Within r²SCAN, Cs₂KAsO₄ in P2₁/m is found to have an elastic tensor component C46 of 0.5 GPa.

Ba₃Ti₂O₇ in I4/mmm was studied in HSE, where its theoretical direct band gap equals 3.432 eV.

Y₂NiAs in Amm2 was studied in r²SCAN, where its unscreened intraband plasma energy equals 2.94 eV, its smallest eigenvalue of the unscreened plasma frequency tensor equals 2.16 eV, its lowest volume plasmon energy E_p equals 14.55 eV, its solar absorptivity of the opaque material equals 53 %, its VLT (10 nm film) equals 30 % and its width of the hyperbolic frequency range equals 0.00 eV.

Ti₄GaC₂Sb in P6̄m2 was studied in r²SCAN, where its average Ti Bader charge equals 1.51 e, its average Ga Bader charge equals -0.96 e, its average C Bader charge equals -2.09 e and its average Sb Bader charge equals -0.89 e.